SCAN+rVV10 gives rhombohedral Mo2TaTi2 (R-3m) a unit cell volume (hexagonal axes) of 242.2 Å³, a number of formula units Z of 3 and a volume per atom of 16.15 Å³.

PET-MAD-S 1.6+D3(BJ) (machine-learned potential) gives monoclinic MoSSe (Cm) a volume of the unit cell (24 atoms) of 464.1 Å³ and a volume per atom of 19.34 Å³.

PET-OMat-S (machine-learned potential) gives tetragonal Ga8FeLu2 (P4/mmm) a conventional cell volume (Z = 1) of 195.0 Å³.

MS2 predicts that BaSrCa2P2O (I4mm) has a conventional cell volume of 342.7 Å³ and a number of atoms in the cell of 14.

r2SCAN gives monoclinic SrTlCs2Br5 (C2/m) a cell volume V (Z = 4) of 1727 Å³.

PBEsol predicts that triclinic ReSb4 (P-1) has a unit cell volume of 260.3 Å³, a number of atoms in the cell of 10 and a volume per atom of 26.03 Å³.

PBEsol predicts that Hf2GaN (P63/mmc) has a unit-cell volume (8 atoms) of 121.0 Å³ and a volume per atom of 15.12 Å³.

r2SCAN predicts that orthorhombic SnZn5Ni6 (Cmmm) has a unit cell volume (24 atoms) of 292.8 Å³.